Simulation summary

NaAgClI (P4/mmm) by PET-MAD-S 1.6 (machine-learned potential) → unit-cell volume (4 atoms) 106.4 Å³
AgCd₂GaO₄ (I-42m) by PBEsol → conventional cell volume 235.0 Å³, number of atoms in the cell 16, volume per atom 14.69 Å³
Ta₂WGe₂Si₄ (C222) by PBEsol → cell volume (18 atoms) 260.8 Å³, volume per atom 14.49 Å³
Si (C2/m) by PBEsol → cell volume 258.3 Å³, number of atoms in the cell 12